DFT results

1. BaO7Si2Zn2 (Cmcm), electron carriers: HSE06+SOC thermopower at 900 K for a doping level of 1e+18 cm⁻³ -526 μV K⁻¹, thermopower at 900 K for a doping level of 1e+19 cm⁻³ -329 μV K⁻¹, thermopower at 900 K for a doping level of 1e+20 cm⁻³ -149 μV K⁻¹
2. wittichenite-type Cu3S3Sb, electron carriers: HSE06+SOC thermopower at 900 K for a doping level of 1e+18 cm⁻³ -719 μV K⁻¹, thermopower at 900 K for a doping level of 1e+19 cm⁻³ -521 μV K⁻¹, thermopower at 900 K for a doping level of 1e+20 cm⁻³ -323 μV K⁻¹, thermopower at 900 K for a doping level of 1e+21 cm⁻³ -134 μV K⁻¹